First-principles data

Pr2S3F (No. 10)
functional: DFT-r2SCAN
density: 5.10 g/cm³

CuSbTe (No. 63)
functional: rev-vdW-DF2
density: 6.70 g/cm³
energy above competing phases: 82 meV/atom
states at Fermi level: 0.33 per eV per atom

ZnTcRe (No. 107)
functional: DFT-r2SCAN
density: 13.70 g/cm³
energy above competing phases: 68 meV/atom
cohesive energy: 5.09 eV/atom
states at Fermi level: 0.37 per eV per atom

ThNpCN (P4/nmm)
functional: DFT-r2SCAN
density: 12.09 g/cm³
cohesive energy: 6.65 eV/atom
states at Fermi level: 0.474 per eV per atom

Re2O3NF2 (No. 47)
functional: r2SCAN+rVV10
density: 7.01 g/cm³
energy above competing phases: 175 meV/atom
cohesive energy: 5.38 eV/atom
states at Fermi level: 0.30 per eV per atom

SnZnK2 (No. 63)
functional: DFT-r2SCAN
density: 3.07 g/cm³
cohesive energy: 1.86 eV/atom

MgPtP (F-43m)
functional: DFT-r2SCAN
density: 8.09 g/cm³
energy above competing phases: 221 meV/atom
cohesive energy: 4.22 eV/atom
states at Fermi level: 0.47 per eV per atom

alpha-quartz SiO2 (P3221)
functional: DFT-r2SCAN
density: 2.63 g/cm³
energy above competing phases: -390 meV/atom
cohesive energy: 6.47 eV/atom
experimental value: density = 2.65 g/cm³ (α-quartz (low quartz)), cohesive energy = 446 kcal/mol (quartz, 298 K)

K2Pb2S3 (I213)
functional: DFT-r2SCAN
density: 4.36 g/cm³
energy above competing phases: -4 meV/atom

PuPaBa2O6 (No. 225)
functional: DFT-r2SCAN
density: 7.87 g/cm³
cohesive energy: 6.52 eV/atom
experimental value: density = 8.34 g/cm³ (cubic)

Ca2Rh2Zn (C2/c)
functional: DFT-r2SCAN
density: 5.74 g/cm³
energy above competing phases: 26 meV/atom
cohesive energy: 3.77 eV/atom
states at Fermi level: 0.49 per eV per atom

BeCuEuSi2 (No. 119)
functional: DFT-PBE
density: 5.85 g/cm³
energy above competing phases: -12 meV/atom
cohesive energy: 4.09 eV/atom
states at Fermi level: 0.52 per eV per atom